According to N12, O4 Sr1 Te1 [R-3m, #166] has an effective mass of electrons of 0.47 mₑ.
According to r2SCAN with HSE06 band edges, the InAlP2(001)–tin interface (remark: this method failed a lab check: a barrier's change between two contacts on one III–V crystal; this method failed a lab check: a barrier's change between two nitrides or other such compounds on Si or Ge) has a φBp of 1.30 eV.
According to r2SCAN+rVV10, C10H12O3 [P-1, #2] has an energy offset between the first and second valence bands of 0.00 eV.
According to DFT-r2SCAN, hexagonal perovskite RbMgH3 has a band center of the strongest IR absorption of 643 1/cm, an intensity of the strongest IR band of 2413 km/mol, a total infrared intensity of 8699 km/mol and a max. polar LO freq. of 1256 1/cm.